{"compound": "orthorhombic Ba1 Li1 S3 Sm1", "space_group": "Pnma", "method": "r2SCAN meta-GGA", "mean electron mass [m_e]": 0.50}
{"compound": "rhombohedral O3 S1 Y3", "space_group": "R3̄", "method": "r2SCAN meta-GGA", "elastic constant (C15) [GPa]": -4.5}